Calculated properties

* rhombohedral ordered GeSe₀.₅S₀.₅ (R3m, No. 160), S–Se exchange defect, charge: 0: r²SCAN+rVV10 antisite pair formation energy (nearby sites) -0.10 eV
* MgHf2O5 (Cmcm), Hf and Mg on each other's sites, charge: 0: r²SCAN antisite pair formation energy (nearby sites) 0.71 eV
* orthorhombic C₃H₅NO₂SZn (P2₁2₁2₁, No. 19), N–O exchange defect, charge: 0: r²SCAN+rVV10 antisite pair formation energy (nearby sites) 0.85 eV
* Ba2MgSi2O7 (P-421m), Mg and Si on each other's sites, charge: 0: r²SCAN antisite pair formation energy (nearby sites) 2.95 eV